Computed values

hexagonal Ni2Al in P-62m / N12 / volume of the conventional unit cell (9 atoms): 101.8 Å³
rocksalt columbium carbide / DFT-PBE / volume of the unit cell: 89.88 Å³ / number of formula units Z: 4
VCo3 in P63/mmc / HSEsol / unit cell volume (Z = 6): 283.2 Å³
SrGa2Al2 in Imm2 / PET-MAD-S 1.6 (machine-learned potential) / unit cell volume: 214.2 Å³ / number of atoms in the cell: 10
orthorhombic InGaP2 in Pmn2_1 / DFT-PBE / unit cell volume: 191.8 Å³ / number of atoms in the cell: 8
Sc3SbSe2 in P-3m1 / DFT (r2SCAN) / cell volume: 131.8 Å³ / number of formula units Z: 1
cubic Fe3Co4Al in Im-3m / DFT (r2SCAN) / unit cell volume: 182.4 Å³ / number of formula units Z: 2
rhombohedral AuGaNI in R3m / r2SCAN+rVV10 / volume of the unit cell (hexagonal axes): 253.3 Å³ / number of formula units Z: 3